Computed values

We ran MACE-MPA-0 (machine-learned potential) on AlNSc2V (space group P4/mmm) and found that its cell volume V is 77.60 Å³ and its number of formula units Z is 1.

We ran SevenNet-0 (machine-learned potential) on CoMgMn2 (space group F-43m) (remark: not the ground state) and found that its cell volume V is 216.3 Å³ and its number of formula units Z is 4.